Simulation summary

ScZn2 (Fd-3m) by HSE (remark: doubtful: it includes the strain energy of another functional's geometry) => total-energy difference E − E_P6/mmm 27.48 meV atom⁻¹